{"compound": "CaCrAs₂O₇", "space_group": "P2₁/c", "method": "r2SCAN+U", "separation of the two highest valence bands in the VBM spin channel [eV]": 0.00}
{"compound": "Pt12In3Sn", "space_group": "P4/mmm", "method": "r2SCAN", "enthalpy of formation [eV atom⁻¹]": -0.43}
{"compound": "LaMg₂TaN₄", "space_group": "Pmn2₁", "method": "r2SCAN", "powder SHG coefficient [pm/V]": 5.66, "max. d_SHG (all polarizations parallel) [pm/V]": 8.10, "Miller's delta [pm/V]": 0.065}
{"compound": "ZnGa₂Te₂S₂", "space_group": "P1", "method": "r2SCAN+rVV10 and r2SCAN", "remark": "signs depend on the cell's orientation", "piezoelectric constant e31 [C/m2]": 0.00, "piezoelectric constant e32 [C/m2]": -0.01, "piezoelectric constant e33 [C/m2]": 0.00, "piezoelectric constant e34 [C/m2]": 0.04, "piezoelectric constant e35 [C/m2]": 0.07, "piezoelectric constant e36 [C/m2]": -0.10}
{"compound": "BaAu₂GeS₂Se₂", "space_group": "P2₁2₁2", "method": "HSE06", "enthalpy of formation [eV atom⁻¹]": -0.82}
{"compound": "La6Sc3Pd2Ir10Sb9", "space_group": "P2", "system": "far pair", "method": "optB88-vdW", "near-Fermi-level density of states (DOS, window half-width ≈ 0.4 eV) [states/eV per atom]": 0.645}
{"compound": "Ca₆SnO₈", "space_group": "Fm3̄m", "system": "XPS Ca 2p3/2 signal", "method": "HSE06", "binding energy with respect to the top of the valence band [eV]": 342.33}
{"compound": "Ru(0001) deposited on Nb-terminated NbB₂(0001)", "method": "r2SCAN+rVV10", "work of separation [J m-2]": 6.02, "adhesion energy W_ad (capped at twice the metal's surface energy) [J m-2]": 6.02, "angle of contact [°]": 31, "interfacial distance [Å]": 2.24}
{"compound": "Y2Ni2S5", "space_group": "Cmc21", "method": "r2SCAN+rVV10", "theoretical density [g/cm^3]": 4.73, "energy relative to competing phases [meV per atom]": 75, "E_coh [eV atom⁻¹]": 5.26}
{"compound": "HfRuGa", "space_group": "P-62m", "system": "gap: HSE06", "method": "PBEsol, with independent particles", "thickness giving an optical density (OD) of 3 at a wavelength of 193 nm [nm]": 51, "film n at 193 nm": 1.75, "Im(ñ) of the film at 193 nm": 2.09}
{"compound": "SrAlSbO₅", "space_group": "C2/c", "method": "r2SCAN", "average net Bader charge per Sr atom [e]": 1.65, "average net Bader charge per Al atom [e]": 2.56, "average net Bader charge per Sb atom [e]": 3.15, "average net Bader charge per O atom [e]": -1.47}
{"compound": "Ta2FeRh9", "space_group": "P4/mmm", "method": "r2SCAN", "K_0 [GPa]": 269}
{"compound": "CaAg₂Au", "space_group": "P2₁/c", "method": "r2SCAN", "enthalpy of formation [eV atom⁻¹]": -0.39}
{"compound": "Na₂Zn₂Si₂O₇", "space_group": "Ama2", "method": "r2SCAN", "maximum thickness-shear electromechanical coupling coefficient k² [%]": 8.6, "thin-film piezo coefficient e31f (max.) [C/m2]": 0.71, "largest energy harvesting figure of merit e_31,f²/ε [GPa]": 7.6}
{"compound": "ordered PbZnS₁.₅Te₀.₅", "space_group": "Pm", "method": "r2SCAN", "min. optical phonon freq. at Γ (imag. as negative) [cm⁻¹]": 40.27}
{"compound": "HfAgF₆", "space_group": "Fm3̄m", "method": "r2SCAN-L", "V/N [Å3/atom]": 18.5}